Sc4COCl4 (space group P2/m), ultrathin sheet, 1-layer | PBE+D3(BJ) | cleavage energy: 0.3 J/m2
NaSnP (space group P63mc) | vdW-DF3-opt2 | magnetic moment: 0.0 μB/atom
half-Heusler MgAgAs | DFT (LDA) | formation energy: -0.3 eV/atom
Th2COCl2 (space group P-4m2) | DFT (r2SCAN) | formation energy: -2.4 eV/atom